{"formula": "trigonal MnO6PuSr", "sg": "P-31c, trigonal", "xc": "r²SCAN+U", "magnetic moment [μ_B/atom]": 0.6}
{"formula": "TiV2Sn", "sg": "Ama2", "xc": "r2SCAN meta-GGA", "magnetic moment [μ_B/atom]": 0.0}
{"formula": "orthorhombic Co10Ta5V", "sg": "Immm, orthorhombic", "xc": "DFT (PBEsol)", "magnetic moment [μ_B/atom]": 0.1}
{"formula": "Cr3GaC", "sg": "Pm-3m", "xc": "r2SCAN meta-GGA", "magnetic moment [μ_B/atom]": 1.5}
{"formula": "Bi2TeS5", "sg": "P21/m", "xc": "r²SCAN+rVV10", "magnetic moment [μ_B/atom]": 0.0}
{"formula": "hexagonal AuCuFe2O4", "sg": "P-6m2, hexagonal", "case": "(0001)-plane biaxial strain: +2.4%", "xc": "HSE12", "magnetic moment [μ_B/atom]": 1.2}
{"formula": "hexagonal Al9Ir2La", "sg": "P6/mmm, hexagonal", "xc": "r2SCAN meta-GGA", "magnetic moment [μ_B/atom]": 0.0}
{"formula": "Li2Sr3CuAs3", "sg": "Cmcm", "xc": "r²SCAN+rVV10", "magnetic moment [μ_B/atom]": 0.0}